Simulation summary

| Formula | Space group | Functional | Result |
|---|---|---|---|
| Ca4SSe5Sn2 | C2, no. 5 | PET-OMAD-S (machine-learned potential) | cell volume 609.5 Å³; number of formula units Z 2; volume per atom 25.40 Å³ |
| cubic Cl3PbRb | - | hybrid DFT (HSE06) | unit cell volume 183.6 Å³; number of atoms in the cell 5 |
| Hf2CoSb (hafnium cobalt antimonide) | P21/m, no. 11 | DFT (r2SCAN) | cell volume 153.9 Å³; number of atoms in the cell 8; volume per atom 19.24 Å³ |
| Sc3Ir2In3 | P-62m | PET-OMAD-S (machine-learned potential) | unit cell volume (8 atoms) 153.9 Å³; volume per atom 19.23 Å³ |
| Ni2GaGe3 (nickel gallium germanide) | C2221, no. 20 | DFT-PBE | unit cell volume 361.0 Å³; number of formula units Z 4 |
| YTiN2 (yttrium titanium nitride) | R-3m, no. 166 | r²SCAN+D3(BJ)-ATM | unit cell volume (hexagonal axes, Z = 3) 139.7 Å³ |
| Al5N4As | I-4m2 | DFT-PBEsol | volume of the conventional unit cell (20 atoms) 246.0 Å³ |
| C14H24Pb2 | C2/m, no. 12 | PET-MAD-S 1.6+D3(BJ) (machine-learned potential) | unit cell volume (80 atoms) 890.6 Å³ |